Simulation summary

At the r2SCAN+SOC level, Hf<sub>2</sub>TeS<sub>6</sub> (#12) (remark: The undoped crystal's own electrons and holes change the coefficient by 10 μV/K or more up to 10¹⁸ per cm³ at 900 K, and the second set's often at heavier doping and lower temperature too. Those values hang on the gap, and on giving electrons and holes the same relaxation time. r2SCAN usually makes a gap too narrow. HSE06 gives these bands a gap of 1.75 eV) shows an undoped Seebeck coefficient at 900 K of -279 μV/K.
According to r2SCAN with HSE06 band edges, a Sr<sub>Ca</sub> center in SrCaZnP<sub>2</sub> (#36) (in the growth that favours it most) has a midgap formation energy of -0.07 eV.
At the PBEsol+DMFT level, an In<sub>Nb</sub> center in 2H-NbS<sub>2</sub> (1 in 8) shows a maximum long-time d-shell magnetic moment in the paramagnetic phase of 0.249 Bohr magnetons and a largest instantaneous d-shell magnetic moment of 1.697 Bohr magnetons.
At the r2SCAN+rVV10 level, the interface between titanium (0001) and C-terminated Ti<sub>3</sub>AlC (001) (antiperovskite structure) shows a W<sub>sep</sub> of 4.00 J m⁻², a work of adhesion W<sub>ad</sub> (at most 2γ_metal) of 4.00 J m⁻², a contact angle of 48 ° and an equilibrium interfacial distance d<sub>0</sub> of 1.78 Å.
According to r2SCAN, Ta<sub>6</sub>Nb (#148) has a Ta 5d orbital occupancy per atom of 4.0, a DOS-weighted average of E − E<sub>F</sub> over occupied Ta 5d states of -1.71 eV, a Nb 4d orbital occupancy per atom of 4.3 and a DOS-weighted average of E − E<sub>F</sub> over occupied Nb 4d states of -1.64 eV.
At the r2SCAN level, Y<sub>2</sub>Rh<sub>5</sub>Ga<sub>2</sub>Bi (#127) shows a volume-specific absorption cross-section σ<sub>abs</sub>/V of a small sphere in H₂O (400–700 nm) of 16 μm²/μm³ and a volume-specific absorption cross-section σ<sub>abs</sub>/V of a small sphere in H₂O (700–1350 nm) of 4.4 μm²/μm³.
According to HSE06, Sr<sub>2</sub>NbMoO<sub>6</sub> (11-1) (#12) (terminated by O over NbMoO<sub>2</sub>, from the bulk band edges) has a surface electron affinity χ of 2.41 eV.
According to HSE06, Bi2CuScS5 (Cmc21) has a calculated minimum direct band gap of 1.68 eV, a bandgap calculated with spin–orbit coupling (SOC) of 1.32 eV and a calculated minimum direct band gap with spin-orbit coupling of 1.32 eV.